Simulation summary

Gd2W3O12 (Pbcn)
functional: r²SCAN+U with independent particles and r²SCAN+U's gap
Abbe number: 25.7
spread of the onset of absorption between polarisations: 0.03 eV
electronic permittivity by independent particles: 3.09
absorption coefficient at 589 nm: 0.00 per μm
limiting solar efficiency of a film 30 nm thick: 0.0 %